Experimental results

Researchers measured NbC0.98 (Fm-3m, B1 (NaCl type)) and found that its Sommerfeld coefficient is 2.63 mJ/(mol K²).
When Rh (from 1.2 to 2.0 K data) is measured, the Sommerfeld coefficient is 4.9 mJ/(mol K²).
When NbC0.48 (ε-Fe2N type) is measured, the Sommerfeld coefficient is 1.57 mJ/(mol K²).
Researchers measured Ti (P63/mmc, hcp, recommended literature value) and found that its Sommerfeld coefficient is 3.332 mJ/(mol K²).
Researchers measured Ce3Al (P63/mmc, α, Ni3Sn type, high-temperature value, above magnetic order) and found that its Sommerfeld coefficient is 255.2 mJ/(mol K²).
When Mo (bcc) is measured, the Sommerfeld coefficient is 1.91 mJ/(mol K²).
Researchers measured USnCo (P-62m, Fe2P type) and found that its Sommerfeld coefficient is 60.9 mJ/(mol K²).
When Hf2Rh (annealed 2 h at 1300 C) is measured, the Sommerfeld coefficient is 8.37 mJ/(mol K²).
Researchers measured URu2Al10 (Cmcm, YbFe2Al10 type, approximate) and found that its Sommerfeld coefficient is 22 mJ/(mol K²).
When FeSe is measured, the Sommerfeld coefficient is 5.74 mJ/(mol K²).
When Rb is measured, the Sommerfeld coefficient is 2.63 mJ/(mol K²).
When V0.86W0.14O2 (R) is measured, the Sommerfeld coefficient is 33 mJ/(mol K²).
When ThNi5 (polycrystal, Haucke compound) is measured, the Sommerfeld coefficient is 38.28 mJ/(mol K²).
Researchers measured Mg and found that its Sommerfeld coefficient is 1.32 mJ/(mol K²).
Researchers measured Th0.99U0.01 and found that its Sommerfeld coefficient is 5.93 mJ/(mol K²).
When V (bcc) is measured, the Sommerfeld coefficient is 9.25 mJ/(mol K²).